| compound | symmetry | functional | result |
|---|---|---|---|
| 2H-CuYO2 | P6_3/mmc | DFT-r2SCAN | volume of the unit cell (Z = 2) 122.7 Å³ |
| La2Ni2Au | Cmmm | DFT-PBEsol | volume of the conventional unit cell (Z = 2) 206.0 Å³ |